First-principles data

Task: estimate the r²SCAN result for Hf2Co (space group Fd-3m).
Answer: electronic density of states N(EF) with SO coupling 0.93 per eV per atom and E_coh with spin-orbit coupling 5.76 eV/atom

Q: What does MVS give for Hg3ZnSTe3 (space group R3m) (+2.4% (11-20) biaxial strain)?
A: The calculated electronic band gap is 1.07 eV.

Task: estimate the HSE06 result for RbNiSbF6 (space group P3).
Answer: largest unsigned sphere-projected magnetic moment among nickel sites 1.74 μB

Q: What does r²SCAN give for Y4Co4Ga (space group C2/m)?
A: The d ln M/d ln V is 1.61 and the B is 78.1 GPa.

Task: estimate the r²SCAN result for the Ge_P defect (site 3 of 3) in In4P2AsSb (space group Pmm2) (site fraction 1/8).
Answer: lattice constant a 4.338 Å, b lattice parameter 17.46 Å, unit-cell edge length c 6.082 Å, average of the 4 shortest interatomic distances from the doping site 2.623 Å and relative change in volume per atom 0.613 %

Task: estimate the r2SCAN with HSE06 band edges result for N on Se's site in CuBeGaSe3 (space group Cm) (site 2a at 0.18 0 0.41, in the growth that favours it most).
Answer: defect formation energy at mid-gap 1.39 eV

Q: What does Stillinger-Weber (force field) give for CdHgSe2 (space group Pmn21)?
A: The V/N is 27.9 A^3/atom.

Q: What does HSE06 give for Pd/GaAs junction, Pd(001) on GaAs(001), with Be_Ga at the interface (1.56×10¹⁴/cm²) (remark: a nearly equal site gives another shift; a lone dopant may differ; an idealized interface; the same calculation in r2SCAN failed its lab check on Si and Ge)?
A: The electron Schottky barrier height is 0.80 eV and the Schottky barrier height for holes is 0.55 eV.

Task: estimate the r²SCAN result for Ca3Ir4Ge4(100) (space group I-43m) (half a layer of Ca termination above 2 Ir).
Answer: mean surface excess energy per unit area 1.38 J m-2 and average isotropic surface stress (positive = tensile) 0.3 N/m

Task: estimate the r²SCAN result for CmIrO4 (space group P21/c).
Answer: ΔHf (incl. SOC) -1.992 eV/atom

Task: estimate the r2SCAN+rVV10 with HSE06 band edges result for Rb on Pd's site in Rb2Pd3Se4 (space group Fddd) (site 8a at 0.12 0.12 0.12).
Answer: (0/−) thermodynamic transition level above the valence band edge 0.67 eV and (0/−) thermodynamic transition level below the conduction band edge 0.96 eV

Task: estimate the r²SCAN result for CrFeRh2 (space group I-4m2).
Answer: chromium electric field gradient (Vzz) 0.84 ×10²¹ V/m², electric field gradient asymmetry η at the chromium nucleus 0.00, absolute value of the nuclear quadrupole coupling constant of chromium 3.03 MHz, frequency of the uppermost Cr NQR line 1.52 MHz, iron electric field gradient (Vzz) -0.34 ×10²¹ V/m² and electric field gradient asymmetry η at the iron nucleus 0.00

Q: What does r2SCAN+rVV10 with HSE06 band edges give for CaF2 (111) (Fm-3m) on top of GaSe (0001) (P63/mmc), fit 2?
A: The ΔEv (film relative to the substrate) is -4.26 eV and the ΔEc (film relative to the substrate) is 3.44 eV.

Q: What does r²SCAN give for MgNi4Cu (space group F-43m)?
A: The ΔEf is 0.00 eV/atom.

Q: What does PBEsol give for HfZrMn4 (space group F-43m) (+0.5% uniaxial strain along [110])?
A: The wavenumber of the lowest-lying optical phonon at the Brillouin zone centre (negative if imaginary) is 131.9 cm⁻¹.

Q: What does r2SCAN+U give for LaCrTeO6 (space group P-31c)?
A: The root-mean-square displacement of La along one axis at 298 K is 0.077 Å, the root-mean-square displacement of Cr along one axis at 298 K is 0.064 Å, the root-mean-square displacement of Te along one axis at 298 K is 0.059 Å and the root-mean-square displacement of O along one axis at 298 K is 0.085 Å.

Q: What does r2SCAN + spin-orbit coupling give for Sc3MnNi8 (space group R3m)?
A: The μ₀M_spin is 0.40 T.

Task: estimate the r²SCAN result for Sr2Au3Ga5 (space group Ibam).
Answer: 5d-projected electron count per Au site in the occupied bands 9.6, occupied Au 5d band center relative to the Fermi level -5.10 eV, 4s-projected electron count per Ga site in the occupied bands 1.3, occupied Ga 4s band center relative to the Fermi level -6.33 eV, 4p-projected electron count per Ga site in the occupied bands 2.4 and occupied Ga 4p band center relative to the Fermi level -3.06 eV

Task: estimate the r²SCAN result for CuNiS2 (space group I-42d).
Answer: T_lum (film thickness 10 nm) 67 %, hyperbolic bandwidth 0.00 eV and mean imaginary dielectric constant ε₂ due to interband transitions at wavelengths of 800 to 2500 nm 50

Task: estimate the MS-PBEl result for TiRh2Li (space group P4/mmm).
Answer: V/N 13.4 A^3/atom

Q: What does r²SCAN give for TaRu3 (space group R-3m)?
A: The maximum ρλ over the transport axes is 9.79 ×10⁻¹⁶ Ω m².

Task: estimate the r²SCAN result for Sc3Mg2Zr (space group P4/mmm).
Answer: density of states at the Fermi energy 0.82 per eV per atom

Q: What does r²SCAN give for Y2Pt5Cu2Ga (space group P4/mbm)?
A: The optical dielectric constant (real part, 633 nm) is -1.9 and the ε2 at 633 nm is 24.

Q: What does r2SCAN + spin-orbit coupling give for swedenborgite NaBe4SbO7?
A: The electronic band gap at the r2SCAN+SOC level is 4.58 eV.